Crystal & Symmetry & Case & Method & ⟨δ⟩ relative to Ir metal [mm/s] \\
\hline
Mg2Ir5GaSi2 & P4/mbm & 193Ir Mössbauer spectrum & DFT (r2SCAN) & -0.52 \\
Ir2 Mo1 Pt1 & Ama2 & 193Ir Mössbauer effect & DFT (r2SCAN) & 0.34 \\
Ir4 Mn1 P3 Y2 & P$\bar{4}$m2 & 193Ir Mössbauer effect & DFT (r2SCAN) & 0.09 \\
Ba4CuIr2O9 & P1 & 193Ir Mössbauer spectrum & DFT (r2SCAN) & -0.72 \\